According to r²SCAN+rVV10, InAlSe2S in Pnma, no. 62 has a net moment per formula unit of 0.00 μB.